Formula & Space group & System & Method & Transition level ε(+1/0) measured from the VBM [eV] & Transition level ε(+1/0) measured down from the CBM [eV] & Transition level ε(0/−1) measured from the VBM [eV] & Transition level ε(0/−1) measured down from the CBM [eV] \\
\hline
monoclinic gallium(III) sulfide & Cc & phosphorus replacing sulfur, Wyckoff position 4a (0.36, 0.41, 0.12) & r2SCAN with HSE06 band edges & 0.12 & 2.83 & 0.86 & 2.09 \\